Formula, Space group, Functional, Remark, Result
GaPdSc, "P6̄m2, no. 187", PET-OMat-S (machine-learned potential), -, unit-cell volume (Z = 1) 53.09 Å³
Ga₂NiCoZr₈, "P422, no. 89", MACE-MPA-0 (machine-learned potential), -, unit-cell volume (12 atoms) 234.1 Å³
Mn₂LiRb₃Br₉, "P3̄m1, no. 164", r2SCAN+U+rVV10, -, unit-cell volume 436.6 Å³; number of atoms in the cell 15
CsAgF2, R-3m, LDA, -, unit-cell volume (hexagonal axes) 212.3 Å³; number of formula units Z 3; volume per atom 17.69 Å³
Sn₂Sr₃GeF₁₈, "R32, no. 155", r²SCAN, -, unit-cell volume (hexagonal axes) 1168 Å³; number of atoms in the cell 72
RuPt₂CoSi₄, "Pm, no. 6", GGA-PBEsol, -, unit-cell volume (Z = 1) 109.0 Å³
Cd₂SbAsS₄Br₂, "Cm, no. 8", MACE-MPA-0 (machine-learned potential), -, unit-cell volume 521.2 Å³; number of atoms in the cell 20
SiSn, R-3m, GFN1-xTB (tight binding), -, unit-cell volume (hexagonal axes) 656.9 Å³; number of formula units Z 12
Th₂SrB₂O₈, "R3̄m, no. 166", r2SCAN+rVV10, -, unit-cell volume (hexagonal axes) 427.0 Å³; number of formula units Z 3
hafnium germanate, "P4̄m2, no. 115", GGA-PBE, -, unit-cell volume (6 atoms) 65.51 Å³
V₅MnCl₁₂, "C2/m, no. 12", r2SCAN+U+rVV10, -, unit-cell volume 783.7 Å³; number of formula units Z 2
CaNi₃C₄O₁₂, "R32, no. 155", r2SCAN+U, -, "unit-cell volume (hexagonal axes, 60 atoms) 598.8 Å³"
titanium digermanide, "P6₂22, no. 180", TM, doubtful: the cell isn't fully relaxed, unit-cell volume 138.9 Å³; number of atoms in the cell 9; volume per atom 15.43 Å³
NiCoFeMnB₄, "Pmm2, no. 25", r²SCAN, -, unit-cell volume (8 atoms) 63.68 Å³
SrCo₂As₂O₈, "P3̄, no. 147", r2SCAN+U, -, unit-cell volume 203.5 Å³; number of atoms in the cell 13; volume per atom 15.65 Å³
ZrNiSb, Pnma, r²SCAN, -, unit-cell volume 213.6 Å³; number of formula units Z 4